| Formula | Space group | Theory | Result |
|---|---|---|---|
| Ge5 S1 Te4 | I4/mmm, tetragonal | PET-MAD-S 1.6 (machine-learned potential) | unit cell volume 508.8 Å³; number of formula units Z 2 |
| Au4 Pd4 Zr1 | I4/mmm, tetragonal | PBEsol | unit cell volume 290.3 Å³; number of formula units Z 2; volume per atom 16.13 Å³ |
| CaZrNbN3 | P3m1 | r2SCAN | unit cell volume 73.26 Å³; number of atoms in the cell 6 |
| Cs1 Ga1 Ge1 Te4 | C2, monoclinic | r2SCAN+rVV10 | unit cell volume (Z = 2) 535.2 Å³ |
| Co3 Ta1 | Fmmm, orthorhombic | MACE-MPA-0 (machine-learned potential) | unit cell volume 197.2 Å³; number of atoms in the cell 16 |
| Ca2 La1 Ru1 Sr1 | P4/mmm, tetragonal | HSE06 | unit cell volume (5 atoms) 182.7 Å³ |
| Ba3Si6O12N2 | P-3 | r2SCAN0 | unit cell volume (23 atoms) 313.9 Å³ |
| Al2 As8 Bi1 In8 Sb1 | Pm, monoclinic | PBEsol | unit cell volume (Z = 1) 574.6 Å³ |
| Hg2 Pb3 S6 Sn1 | P3m1, trigonal | MS1 | unit cell volume 292.9 Å³; number of formula units Z 1 |
| chalcophanite (ZnMn3O7·3H2O) | - | r2SCAN+U+rVV10 | unit cell volume (hexagonal axes, 120 atoms) 1001 Å³ |
| Mn3N | P6322 | r2SCAN | unit cell volume (Z = 2) 95.04 Å³; volume per atom 11.88 Å³ |
| FeSi-type osmium monosilicide | - | PBEsol | unit cell volume 106.7 Å³; number of formula units Z 4 |
| ThTlAuS3 | Cmcm | PBEsol | unit cell volume 589.4 Å³; number of formula units Z 4 |
| Li1 Pb1 Pd2 | Fm-3m, cubic | r2SCAN | unit cell volume (16 atoms) 266.3 Å³ |
| C2 Si1 Zr1 | P63mc, hexagonal | LDA | unit cell volume (8 atoms) 104.4 Å³ |
| Ag1 Hf1 Ta1 | P4/nmm, tetragonal | TM | unit cell volume (Z = 2) 111.0 Å³ |
| Co1 Si2 Sn2 | P-4m2, tetragonal | r2SCAN | unit cell volume (5 atoms) 90.85 Å³; volume per atom 18.17 Å³ |
| Ba2 Mg4 Pb3 Sb1 | P-4m2, tetragonal | PET-OMat-S (machine-learned potential) | unit cell volume 310.3 Å³; number of formula units Z 1 |
| Ta1 W7 | P4/mmm, tetragonal | r2SCAN | unit cell volume (8 atoms) 128.9 Å³ |
| Bi4 Cu4 O4 S5 | P2/m, monoclinic | r2SCAN+rVV10 | unit cell volume 288.3 Å³; number of formula units Z 1; volume per atom 16.96 Å³ |
| Hf1 N8 Si5 | F-43m, cubic | PBEsol | unit cell volume 512.1 Å³; number of formula units Z 4; volume per atom 9.145 Å³ |
| Ti2Ge3SiF18 | P-1 | r2SCAN | unit cell volume 804.5 Å³; number of formula units Z 2; volume per atom 16.76 Å³ |
| Mg4Ta6O19 | I23 | r2SCAN+rVV10 | unit cell volume (58 atoms) 683.8 Å³ |
| Al1 C4 Ti8 | I4/m, tetragonal | r2SCAN | unit cell volume (Z = 2) 349.2 Å³; volume per atom 13.43 Å³ |
| Hf2 Te1 | P4/nmm, tetragonal | r2SCAN | unit cell volume 152.4 Å³; number of atoms in the cell 6 |
| SmMnGa | P4/nmm | MACE-MPA-0 (machine-learned potential) | unit cell volume 127.6 Å³; number of atoms in the cell 6 |
| Be1 Hg1 N4 Si2 | C222, orthorhombic | PET-MAD-S 1.6 (machine-learned potential) | unit cell volume (16 atoms) 242.3 Å³; volume per atom 15.14 Å³ |
| Ni1 Ti7 | Im-3m, cubic | BEEF-vdW | unit cell volume (16 atoms) 258.7 Å³ |
| C3 Ge5 | R3m, rhombohedral | HSE06 | unit cell volume (hexagonal axes) 365.3 Å³; number of formula units Z 3 |
| Pb2NbZrO6 | P4/mmm | MACE-MPA-0 (machine-learned potential) | unit cell volume 143.8 Å³; number of atoms in the cell 10 |
| Al1 Hf1 Nb1 Y1 | Pmm2, orthorhombic | PBE | unit cell volume (Z = 1) 86.42 Å³ |
| Cd1 Ge1 O5 Zr1 | C2/c, monoclinic | PBEsol | unit cell volume 459.0 Å³; number of atoms in the cell 32 |